Computed values

Calculations on Mg2LaZn2 (I4/mmm, #139) with HSE06 yield a conventional cell volume of 234.5 Å³ and a number of formula units Z of 2.

Calculations on MgCdZn2Te4 (I-4, #82) with r2SCAN+rVV10 yield a cell volume V of 494.9 Å³ and a number of formula units Z of 2.